2H-WSe₂ (P6₃/mmc, No. 194), P-on-Se substitution (P_Se), at the defect's most favorable μ limit | r2SCAN+rVV10 with HSE06 band edges | formation energy with Fermi level at valence band top (charge 0) 1.20 eV | formation energy with Fermi level at valence band top (charge -1) 1.29 eV
TeO₂ (Fdd2, No. 43), O-site vacancy (V_O), at the defect's most favorable μ limit | r2SCAN with HSE06 band edges (remark: further charges may be stable) | formation energy with Fermi level at valence band top (charge +2) -2.54 eV | formation energy with Fermi level at valence band top (charge +1) -0.71 eV | formation energy with Fermi level at valence band top (charge 0) 1.16 eV
Cu₂CdGeTe₄ (I-42m, No. 121), Cu on the Ge site (Cu_Ge), at the defect's most favorable μ limit | r2SCAN+rVV10 with HSE06 band edges (remark: further charges may be stable) | formation energy with Fermi level at valence band top (charge -3) 3.12 eV
calcite-type InBO₃, native In interstitial (Inᵢ), at the defect's most favorable μ limit | r2SCAN with HSE06 band edges (remark: further charges may be stable) | formation energy with Fermi level at valence band top (charge +3) -3.69 eV | formation energy with Fermi level at valence band top (charge +1) 2.59 eV
ZnGaON (Pca21), Ni on Zn's site, in equilibrium with the phases into which the crystal would decompose | r2SCAN with HSE06 band edges (remark: further charges may be stable) | formation energy with Fermi level at valence band top (charge +1) 1.81 eV | formation energy with Fermi level at valence band top (charge 0) 2.80 eV | formation energy with Fermi level at valence band top (charge -1) 5.99 eV
Pt₂SnS₆ (C2/m, No. 12), Sn-site vacancy (V_Sn), at the defect's most favorable μ limit | r2SCAN+rVV10 with HSE06 band edges (remark: further charges may be stable) | formation energy with Fermi level at valence band top (charge +1) 2.55 eV | formation energy with Fermi level at valence band top (charge 0) 2.92 eV | formation energy with Fermi level at valence band top (charge -1) 4.35 eV | formation energy with Fermi level at valence band top (charge -2) 5.67 eV | formation energy with Fermi level at valence band top (charge -3) 7.85 eV | formation energy with Fermi level at valence band top (charge -4) 9.77 eV
Ge₃SeS₂ (P2₁/m, No. 11), Ge-site vacancy (V_Ge), 2e site at (0.26, 0.25, 0.49), most favorable growth conditions for the defect | r2SCAN+rVV10 with HSE06 band edges | formation energy with Fermi level at valence band top (charge 0) 0.29 eV | formation energy with Fermi level at valence band top (charge -1) 0.31 eV | formation energy with Fermi level at valence band top (charge -2) 0.38 eV
Bi₇Ta₃O₁₈ (C2/m, No. 12), O-site vacancy (V_O), Wyckoff 8j, (x, y, z) = (0.19, 0.2, 0.92), defect E_f minimized over growth conditions | r2SCAN with HSE06 band edges (remark: further charges may be stable; The perfect crystal gains by a distortion that a defect or a carrier set off in another calculation, so it is probably unstable at 0 K, and these numbers are for the undistorted form) | formation energy with Fermi level at valence band top (charge +2) -3.08 eV | formation energy with Fermi level at valence band top (charge +1) -0.27 eV | formation energy with Fermi level at valence band top (charge 0) 2.00 eV
Li8Ta2O9 (P-1), Ta on Li's site, site 2i at 0.29 0.63 0.05, in the growth that favours it most | r2SCAN with HSE06 band edges (remark: further charges may be stable) | formation energy with Fermi level at valence band top (charge -2) 13.83 eV
Ba2TiO4 (P21/c), interstitial Ti, in the growth that favours it most | r2SCAN with HSE06 band edges | formation energy with Fermi level at valence band top (charge +2) -5.55 eV | formation energy with Fermi level at valence band top (charge 0) 3.43 eV | formation energy with Fermi level at valence band top (charge -1) 8.39 eV
yttrium aluminium monoclinic (Y₄Al₂O₉), Mg-on-Y substitution (Mg_Y), 4e site at (0.34, 0.13, 0.94), most favorable growth conditions for the defect | r2SCAN with HSE06 band edges (remark: further charges may be stable) | formation energy with Fermi level at valence band top (charge +1) 1.31 eV | formation energy with Fermi level at valence band top (charge 0) 2.20 eV | formation energy with Fermi level at valence band top (charge -1) 3.73 eV
Y₂(CO₃)₃ (I2₁3, No. 199), H in an interstitial position (Hᵢ), at the defect's most favorable μ limit | r2SCAN with HSE06 band edges | formation energy with Fermi level at valence band top (charge +1) -2.16 eV | formation energy with Fermi level at valence band top (charge -1) 5.94 eV
Sn₅W₈O₂₂ (P6₃/m, No. 176), F-on-O substitution (F_O), Wyckoff site 2a, (x, y, z) = (0, 0, 0.25), atomic chemical potentials minimizing the defect formation energy | r2SCAN with HSE06 band edges (remark: further charges may be stable) | formation energy with Fermi level at valence band top (charge +1) -1.37 eV
CdSiP₂ (I-42d, No. 122), Si on the P site (Si_P), at the defect's most favorable μ limit | r2SCAN with HSE06 band edges | formation energy with Fermi level at valence band top (charge +3) 1.93 eV | formation energy with Fermi level at valence band top (charge +2) 1.42 eV | formation energy with Fermi level at valence band top (charge +1) 1.12 eV | formation energy with Fermi level at valence band top (charge 0) 1.32 eV | formation energy with Fermi level at valence band top (charge -1) 2.14 eV
Ag₂BeSnSe₄ (I-42m, No. 121), Cr-on-Sn substitution (Cr_Sn), at the defect's most favorable μ limit | r2SCAN+rVV10 with HSE06 band edges (remark: further charges may be stable) | formation energy with Fermi level at valence band top (charge +2) 1.94 eV | formation energy with Fermi level at valence band top (charge 0) 1.17 eV | formation energy with Fermi level at valence band top (charge -1) 1.81 eV
HfO₂ (Pca2₁, No. 29), B-on-O substitution (B_O), Wyckoff site 4a, (x, y, z) = (0.13, 0.43, 0.36), atomic chemical potentials minimizing the defect formation energy | r2SCAN with HSE06 band edges (remark: further charges may be stable) | formation energy with Fermi level at valence band top (charge +3) -6.00 eV | formation energy with Fermi level at valence band top (charge +2) -2.38 eV | formation energy with Fermi level at valence band top (charge +1) 1.47 eV | formation energy with Fermi level at valence band top (charge 0) 5.38 eV | formation energy with Fermi level at valence band top (charge -1) 9.57 eV | formation energy with Fermi level at valence band top (charge -2) 14.20 eV
Sr4Se3S (R-3m), Br on Se's site, site 6c at 0 0 0.25, in the growth that favours it most | r2SCAN+rVV10 with HSE06 band edges | formation energy with Fermi level at valence band top (charge +1) -2.95 eV | formation energy with Fermi level at valence band top (charge 0) 0.09 eV
Sr₃AlSb₃ (Cmce, No. 64), H in an interstitial position (Hᵢ), at the defect's most favorable μ limit | r2SCAN+rVV10 with HSE06 band edges | formation energy with Fermi level at valence band top (charge +1) 0.82 eV | formation energy with Fermi level at valence band top (charge -1) 2.14 eV
SrCa5S6 (C2/m), interstitial Ca, in the growth that favours it most | r2SCAN with HSE06 band edges (remark: further charges may be stable) | formation energy with Fermi level at valence band top (charge +2) -1.71 eV | formation energy with Fermi level at valence band top (charge +1) 1.52 eV | formation energy with Fermi level at valence band top (charge 0) 4.90 eV
GaAl2P3 (Cc), interstitial Al, in the growth that favours it most | r2SCAN with HSE06 band edges (remark: further charges may be stable) | formation energy with Fermi level at valence band top (charge +3) 0.15 eV | formation energy with Fermi level at valence band top (charge +2) 1.28 eV
BaMgTe₂ (Pnma, No. 62), K-on-Ba substitution (K_Ba), at the defect's most favorable μ limit | r2SCAN+rVV10 with HSE06 band edges (remark: further charges may be stable) | formation energy with Fermi level at valence band top (charge 0) 0.14 eV | formation energy with Fermi level at valence band top (charge -1) 0.64 eV
ordered Cd₀.₈₇₅Zn₀.₁₂₅Te (F-43m, No. 216), Li-on-Zn substitution (Li_Zn), at the defect's most favorable μ limit | r2SCAN+rVV10 with HSE06 band edges | formation energy with Fermi level at valence band top (charge +1) 1.24 eV | formation energy with Fermi level at valence band top (charge 0) 0.71 eV | formation energy with Fermi level at valence band top (charge -1) 0.79 eV
Sr2BiScO6 (P21/c), Sr on Sc's site, in the growth that favours it most | r2SCAN with HSE06 band edges (remark: further charges may be stable) | formation energy with Fermi level at valence band top (charge +1) 2.13 eV | formation energy with Fermi level at valence band top (charge 0) 2.42 eV | formation energy with Fermi level at valence band top (charge -1) 3.45 eV
AgMg₂AlTe₄ (I-42m, No. 121), Al-site vacancy (V_Al), at the defect's most favorable μ limit | r2SCAN+rVV10 with HSE06 band edges | formation energy with Fermi level at valence band top (charge +3) 1.84 eV | formation energy with Fermi level at valence band top (charge +2) 1.84 eV | formation energy with Fermi level at valence band top (charge 0) 2.32 eV | formation energy with Fermi level at valence band top (charge -1) 3.38 eV | formation energy with Fermi level at valence band top (charge -2) 4.62 eV | formation energy with Fermi level at valence band top (charge -3) 6.56 eV